Simulation summary

cesium sodium gadolinium chloride double perovskite / PBE / density: 3.32 g/cm³ / energy above competing phases: -17 meV/atom / cohesive energy: 3.66 eV/atom; vs observed: density = 3.52 g/cm³
Ho2O3 [C2/m] / PBE / density: 9.13 g/cm³ / energy above competing phases: 46 meV/atom; vs observed: Ho2O3 (cubic, Ia-3): density = 8.41 g/cm³ (theoretical density)
Al3Co2 [P-3m1] / r²SCAN / density: 4.93 g/cm³ / energy above competing phases: 126 meV/atom / cohesive energy: 4.40 eV/atom / states at Fermi level: 0.70 per eV per atom
1T-Sc2CCl2 [P-3m1] / r²SCAN+rVV10 / density: 3.18 g/cm³ / cohesive energy: 5.63 eV/atom
CuPb7I16 [C2/m] / rev-vdW-DF2 / density: 5.96 g/cm³ / energy above competing phases: 29 meV/atom
FeTiSi [P-62m], spin-unpolarized / PBE / density: 5.61 g/cm³ / cohesive energy: 5.63 eV/atom / states at Fermi level: 0.69 per eV per atom; vs observed: FeTiSi (ordered Fe2P-type superstructure, orthorhombic, Ima2): density = 5.57 g/cm³ (directly measured density)
pyrochlore bismuth pyrotitanate / r²SCAN / density: 7.56 g/cm³ / energy above competing phases: 56 meV/atom / cohesive energy: 5.45 eV/atom
CsIBr2 [R-3m] / r²SCAN+rVV10 / density: 4.54 g/cm³ / energy above competing phases: -45 meV/atom / cohesive energy: 2.43 eV/atom; vs observed: CsIBr2 (Pnma): density = 4.25 g/cm³ (298 K)